Compound; Symmetry; Case; Theory; Remark; Result
tetragonal Zr₂FeIr₂CoAl₂; P4̄m2; +1.5% strain applied along the [001] axis; GGA-PBEsol; -; "lattice constant a 4.330 Å; lattice constant c 6.265 Å; density 10.40 g/cm³; mean distance to the nearest neighbour 2.671 Å; shortest distance from Fe to its first shell of neighbours 2.670 Å; longest distance from Fe to its first shell of neighbours 2.671 Å"
CuAlTe2; R3m; +3% uniaxial strain along [1-100]; r2SCAN+D3(BJ); -; density of states within about 0.2 eV of the Fermi level 0.069 states/eV per atom
PdNi2Sn4; R-3m; -; HSE12; -; density of states within about 0.2 eV of the Fermi level 0.250 states/eV per atom
Zr₀.₈Ba₀.₂O₁.₈–GaN interface; -; -; r2SCAN with hybrid band edges; a learned potential made the glass; hole barrier 0.858 eV
ScNiRuIn; F-43m; -; r²SCAN; -; "reflectance (450 nm) 50 %; reflectance (550 nm) 46 %; reflectance (633 nm) 47 %; reflectance (650 nm) 48 %"
Sc3GaTe6; Cmc21; Ga vacancy; r2SCAN+rVV10 with HSE06 band edges; -; emission width at 300 K (hole capture at charge -2) 0.28 eV
monoclinic Ba₂YAg₅Se₆; C2/m; -; r2SCAN+rVV10; -; elastic constant (C46) 2.3 GPa
B1 ScSe; -; -; r2SCAN with the coupling to phonons; -; Sommerfeld coefficient γ in r2SCAN 6.94 mJ/(mol K²)
triclinic Na₃NiO₃; P1̄; -; r2SCAN+U; -; "energy above hull 19 meV/atom; density 3.10 g/cm³"
monoclinic K₂YBiTe₄; P2/m; -; r2SCAN+rVV10; -; "bulk over shear modulus 1.64; longitudinal sound speed 3.30 km/s; transverse sound speed 1.92 km/s; mean sound speed 2.13 km/s; Debye temperature 192 K; minimum lattice thermal conductivity 0.37 W/(m K)"
monoclinic La₈Ag₂In; C2/m; -; r²SCAN; -; "mean Bader charge (La) 0.58 e; mean Bader charge (Ag) -1.46 e; mean Bader charge (In) -1.73 e"
GaCrS3; C2/c; -; r²SCAN; -; "mean Bader basin volume (Ga) 12.4 Å³; mean Bader basin volume (Cr) 9.8 Å³; mean Bader basin volume (S) 23.9 Å³"
Na4CoPd3O8; C2/m; -; r2SCAN + spin-orbit coupling; -; "orbital moments (spins along [1 0 −3], Co) 0.019 μB; orbital moments (spins along [0.61 0 1], Co) 0.047 μB"
Al4Ge3O12; C2/c; -; derived from a search for surface states (r2SCAN); may differ on a face or cut of like energy; share of the crystal's semilocal gap that the face keeps 96 %
cubic Ta₃S; Pm3̄n; -; r²SCAN; -; volume 16.4 Å³ per atom
FeCuC; P-3m1; -; r²SCAN; -; "density 6.49 g/cm³; energy above competing phases 117 meV/atom; cohesive energy 5.27 eV/atom; states at Fermi level 0.39 per eV per atom"
Na13Cd2; P-1; (113) surface; r2SCAN+rVV10; -; surface energy 0.30 J/m²
orthorhombic Sb₂Se₃(100) contacted by cubic ScAs(100); -; -; r2SCAN+rVV10 with HSE06 band edges; this method failed a lab check: a barrier's change between two metals on one substrate; "electron barrier 0.234 eV; hole barrier 1.11 eV"
rhombohedral SrMgPt₄Sn₂; R3̄m; -; GGA-PBEsol; -; volume 19.8 Å³ per atom
rhombohedral TlPaCl₆; R3̄; -; r2SCAN+rVV10; -; "mean Bader charge (Tl) 0.81 e; mean Bader charge (Pa) 2.67 e; mean Bader charge (Cl) -0.58 e"
Sn(S₁₋ₓOₓ)₂ (x = 0.372); P3̄m1; statistically disordered mixed crystal; HSE; The cell didn't keep the structure that is given, since its atoms lie 0.36 Å (rms) from their sites, so its values are those of a distorted form; computed band gap 2.75 eV
tetragonal ordered Sn₀.₅Ge₀.₅Se₂; I4̄; -; rev-vdW-DF2; doubtful: it relaxed to a cell whose proportions differ from the given one's by over 8%; formation energy -0.24 eV per atom
orthorhombic Ti₃Ru₂NiGa₂Al; Amm2; -; r²SCAN; -; "density 7.237 g/cm³; mean distance to the nearest neighbour 2.527 Å; lattice constant a 3.067 Å; lattice constant b 12.14 Å; lattice constant c 7.036 Å; mean distance from the Ru site to its 11 nearest neighbours 2.718 Å"
triclinic Sr₂AgF₆; P1̄; -; r²SCAN; -; "mean Bader charge (Ag) 1.27 e; mean Bader charge (Sr) 1.72 e; mean Bader charge (F) -0.79 e"